Simulation summary

CuO6P2 in #15
functional: r2SCAN+U
E_hull: 35 meV/atom
theoretical density: 2.84 g cm⁻³

F7ThTl3 in #8
functional: r²SCAN
E_hull: 40 meV/atom
cohesive energy E_c: 4.72 eV per atom
theoretical density: 7.09 g cm⁻³
formation energy with SOC: -2.998 eV per atom

As2S5Sr2 in #29
functional: r²SCAN
E_hull: 0.0 meV/atom
cohesive energy E_c: 3.89 eV per atom
theoretical density: 3.61 g cm⁻³

Nd2O11Te4 in #15
functional: r²SCAN
remark: 4f levels left out
E_hull: 0.0 meV/atom
theoretical density: 6.15 g cm⁻³
formation energy with SOC: -1.947 eV per atom

BaPdTe in #109
functional: r2SCAN+rVV10
E_hull: 60 meV/atom
cohesive energy E_c: 4.41 eV per atom
theoretical density: 7.08 g cm⁻³
formation energy with SOC: -1.340 eV per atom

Mg2SnSe4 in Pnma
functional: r2SCAN+rVV10
E_hull: 11 meV/atom
cohesive energy E_c: 3.58 eV per atom
theoretical density: 4.59 g cm⁻³
formation energy with SOC: -1.019 eV per atom

AgRbSe4Y2 in #63
functional: r2SCAN+rVV10
E_hull: 19 meV/atom
cohesive energy E_c: 4.65 eV per atom
theoretical density: 5.26 g cm⁻³

AlAsLi4O6 in #5
functional: r²SCAN
E_hull: 60 meV/atom
cohesive energy E_c: 4.80 eV per atom
theoretical density: 3.84 g cm⁻³

F6W in #62
functional: r2SCAN+rVV10
E_hull: 0.0 meV/atom
cohesive energy E_c: 4.87 eV per atom
theoretical density: 5.23 g cm⁻³
formation energy with SOC: -2.898 eV per atom
lab value: density = 4.56 g/cm³ (orthorhombic); F6W (phase not stated): formation enthalpy = -418.2 kcal/mol, or -2.591 eV/atom (solid, referred to 298 K, above its melting point)

Na4ZnPd3O8 in C2/m
functional: r²SCAN
E_hull: 46 meV/atom
cohesive energy E_c: 3.73 eV per atom
theoretical density: 5.50 g cm⁻³

C17H12FN3OS2 in #2
functional: r2SCAN+rVV10
E_hull: 278 meV/atom
cohesive energy E_c: 5.16 eV per atom
theoretical density: 1.63 g cm⁻³

O14Ru3Sr6 in #143
functional: r²SCAN
E_hull: 99 meV/atom
cohesive energy E_c: 5.19 eV per atom
theoretical density: 4.90 g cm⁻³

Pb7SnTe8 in #225
functional: r2SCAN+rVV10
E_hull: 2 meV/atom
cohesive energy E_c: 3.29 eV per atom
theoretical density: 7.93 g cm⁻³
formation energy with SOC: -0.380 eV per atom

MnS6Sb4Se in #12
functional: r2SCAN+rVV10
E_hull: 27 meV/atom
cohesive energy E_c: 3.40 eV per atom
theoretical density: 4.66 g cm⁻³
formation energy with SOC: -0.410 eV per atom

CdCs2F6Ni in #225
functional: r2SCAN+U
E_hull: 17 meV/atom
theoretical density: 5.67 g cm⁻³

Br8LiTc2 in #1
functional: r2SCAN+rVV10
E_hull: 20 meV/atom
cohesive energy E_c: 3.19 eV per atom
theoretical density: 4.77 g cm⁻³

Mo2NaO8Pu in #82
functional: r²SCAN
E_hull: 0.0 meV/atom
cohesive energy E_c: 5.73 eV per atom
theoretical density: 6.15 g cm⁻³
formation energy with SOC: -2.525 eV per atom

GaN4PZn2 in #82
functional: r²SCAN
E_hull: 12 meV/atom
cohesive energy E_c: 4.14 eV per atom
theoretical density: 5.63 g cm⁻³

Mn3Nb2O9Zn in #158
functional: r2SCAN+U
E_hull: 11 meV/atom
theoretical density: 5.37 g cm⁻³

Rb2CuF4 in Cmce
functional: r2SCAN+U
E_hull: 0.0 meV/atom
theoretical density: 4.33 g cm⁻³

Ag2F6Si in #12
functional: r²SCAN
E_hull: 0.0 meV/atom
cohesive energy E_c: 4.21 eV per atom
theoretical density: 5.09 g cm⁻³

C10H11N3O2 in #2
functional: r2SCAN+rVV10
E_hull: 319 meV/atom
cohesive energy E_c: 4.80 eV per atom
theoretical density: 1.42 g cm⁻³

I2K4O in #139
functional: r2SCAN+rVV10
E_hull: 0.0 meV/atom
cohesive energy E_c: 2.88 eV per atom
theoretical density: 3.00 g cm⁻³
formation energy with SOC: -1.518 eV per atom

Na2LiCaCl5 in Cmc21
functional: r2SCAN+rVV10
E_hull: 49 meV/atom
cohesive energy E_c: 3.72 eV per atom
theoretical density: 2.16 g cm⁻³

GaTe2Tl in #140
functional: r2SCAN+rVV10
E_hull: 0.0 meV/atom
cohesive energy E_c: 3.04 eV per atom
theoretical density: 7.18 g cm⁻³
formation energy with SOC: -0.404 eV per atom

BaCl8MnPb2 in #10
functional: r2SCAN+U+rVV10
E_hull: 92 meV/atom
theoretical density: 4.11 g cm⁻³
formation energy with SOC: -1.697 eV per atom

AcCdKSe3 in #11
functional: r2SCAN+rVV10
E_hull: 67 meV/atom
cohesive energy E_c: 3.94 eV per atom
theoretical density: 5.07 g cm⁻³
formation energy with SOC: -1.570 eV per atom

Ga2SrTe4 in #66
functional: r2SCAN+rVV10
E_hull: 0.0 meV/atom
cohesive energy E_c: 3.45 eV per atom
theoretical density: 5.33 g cm⁻³
formation energy with SOC: -0.869 eV per atom

Ca2NiO6Te in #14
functional: r2SCAN+U
E_hull: 0.0 meV/atom
theoretical density: 5.18 g cm⁻³
formation energy with SOC: -2.235 eV per atom

AcCsF6Zn in #74
functional: r²SCAN
E_hull: 87 meV/atom
cohesive energy E_c: 4.72 eV per atom
theoretical density: 5.43 g cm⁻³
formation energy with SOC: -3.497 eV per atom

Na(CH4ON2)Cl·H2O in C2
functional: r2SCAN+rVV10
E_hull: 20 meV/atom
cohesive energy E_c: 3.96 eV per atom
theoretical density: 1.63 g cm⁻³

Ca6ClI2N3 in #164
functional: r²SCAN
E_hull: 9 meV/atom
cohesive energy E_c: 4.08 eV per atom
theoretical density: 3.68 g cm⁻³
formation energy with SOC: -1.515 eV per atom